formula & space group & functional & result \\
\hline
BiNaFr$_{2}$I$_{6}$ & Fm$\bar{3}$m & r2SCAN + SOC & spin splitting of the valence band 0.00 meV; linear-in-k valence-band spin-splitting parameter 0.00 eV Å; conduction-band spin splitting 0.00 meV; linear spin-splitting coefficient of the conduction band 0.00 eV Å \\
Li2AcReN4 & Pmn21 & r2SCAN + SOC & spin splitting of the valence band 3 meV; linear-in-k valence-band spin-splitting parameter 0.10 eV Å; conduction-band spin splitting 31 meV \\